Calculated properties

Formula; Symmetry; Functional; Result
WO2; P21/c; r2SCAN+U; "unit-cell volume 143.8 Å³; number of formula units Z 4"
Ta4Re; No. 166; HSE; "unit-cell volume (hexagonal axes) 258.0 Å³; number of formula units Z 3"
titanium ditelluride; No. 160; rev-vdW-DF2; "unit-cell volume (hexagonal axes, Z = 3) 243.3 Å³; volume per atom 27.04 Å³"
MnFeGe4; No. 97; MACE-MPA-0 (machine-learned potential); "unit-cell volume 180.4 Å³; number of formula units Z 2"